rhombohedral MgZn₂O₃ (R3)
functional: MACE-MPA-0 (machine-learned potential)
volume of the conventional unit cell (hexagonal axes): 443.0 Å³
number of formula units Z: 6

orthorhombic Ga₂AlN₂As (Imm2)
functional: MACE-MPA-0 (machine-learned potential)
remark: doubtful: it relaxed to a cell whose proportions differ from the given one's by over 8%
conventional cell volume: 176.3 Å³
number of formula units Z: 2

VReS4 (P-6m2)
functional: PBE+D3(BJ)
unit cell volume: 97.04 Å³
number of formula units Z: 1

hexagonal Nb₆NiGa₂ (P6̄2m)
functional: r²SCAN
unit cell volume (Z = 1): 150.8 Å³

orthorhombic La₂PbGe₂ (Cmmm)
functional: r2SCAN+rVV10
unit cell volume: 269.5 Å³
number of formula units Z: 2

monoclinic BiInS₃ (P2₁/m)
functional: PET-OMAD-S (machine-learned potential)
conventional cell volume: 245.7 Å³
number of formula units Z: 2

trigonal Hf₂SSe₃ (P3m1)
functional: PET-OMat-S+D3(BJ) (machine-learned potential)
unit cell volume: 141.6 Å³
number of formula units Z: 1

W2Ru3Ni (Cm)
functional: r²SCAN
volume of the unit cell: 167.4 Å³
number of formula units Z: 2